First-principles data

Crystal	Symmetry	Method	Result
hexagonal CaTiN<sub>2</sub>	P6<sub>3</sub>/mmc, no. 194	r2SCAN+rVV10	mass per unit volume 4.23 g/cm^3; energy above the convex hull of competing phases 34 meV atom⁻¹; atomization energy per atom 5.84 eV per atom
La3EuSb2Te3	P63/mcm	GGA-PBE	mass per unit volume 7.16 g/cm^3; energy above the convex hull of competing phases 109 meV atom⁻¹; atomization energy per atom 4.38 eV per atom; DOS(E<sub>F</sub>) 0.22 per eV per atom
orthorhombic Ba<sub>2</sub>PtIrN<sub>2</sub>	Pmmm, no. 47	r²SCAN	mass per unit volume 9.17 g/cm^3; energy above the convex hull of competing phases -8 meV atom⁻¹; atomization energy per atom 5.13 eV per atom; DOS(E<sub>F</sub>) 0.29 per eV per atom
MoTeO6	R-3	r2SCAN+U	mass per unit volume 5.51 g/cm^3; energy above the convex hull of competing phases 53 meV atom⁻¹